Calculated properties

Formula & Space group & Case & Method & Surface energy [J/m2] \\
\hline
tetragonal Sn$_{13}$Ni$_4$Ca$_7$ & P4/m, No. 83 & (110) facet, a half-occupied layer of Ca$_3$Sn termination above Sn & r2SCAN & 0.78 \\
C15 V$_2$Ta & Fd-3m, No. 227 & (100) facet & r2SCAN & 3.02 \\
tetragonal Zn$_2$Hg$_2$Ag$_3$ & I4/mmm, No. 139 & (107) facet & r2SCAN & 0.62 \\
orthorhombic PdV$_4$ & Fmmm, No. 69 & (100) facet, 6.1 Å slab & MEAM (force field) & 2.45 \\
rhombohedral RuSr$_3$LiO$_6$ & R-3c, No. 167 & (10-11) facet, a half-occupied layer of LiSr termination above O & r2SCAN & 1.45 \\
V2P & Pnma & (210) surface & r2SCAN & 1.87 \\
trigonal Be$_2$MgN$_2$ & P-3m1, No. 164 & (0001) facet & r2SCAN & 1.46 \\
orthorhombic Pb$_{24}$O$_{23}$Se & Amm2, No. 38 & (010) facet & r²SCAN+rVV10 & 0.76 \\